* Al₃InC₂O₂ (P3m1, no. 156): SevenNet-0 (machine-learned potential) volume of the unit cell 102.6 Å³, number of formula units Z 1, volume per atom 12.83 Å³
* In₂AlBN₄ (Cm, no. 8): PBEsol volume of the unit cell 182.9 Å³, number of atoms in the cell 16, volume per atom 11.43 Å³
* B2 NiAl (Pm-3m): PBE volume of the unit cell (Z = 1) 24.19 Å³, volume per atom 12.09 Å³
* NiCuAl₂ (Imm2, no. 44): r²SCAN volume of the unit cell (8 atoms) 101.4 Å³, volume per atom 12.68 Å³
* LaZnSn (P63/mmc): r²SCAN volume of the unit cell 315.5 Å³, number of atoms in the cell 12, volume per atom 26.29 Å³
* InTaO₄ (Cmmm, no. 65): PBEsol volume of the unit cell 148.2 Å³, number of formula units Z 2
* Fe3Cu2Zn8 (I-42m): PBE volume of the unit cell 702.0 Å³, number of formula units Z 4, volume per atom 13.50 Å³
* Ni₂TeS₂ (P-1, no. 2): r²SCAN+rVV10 volume of the unit cell (Z = 16) 1448 Å³, volume per atom 18.10 Å³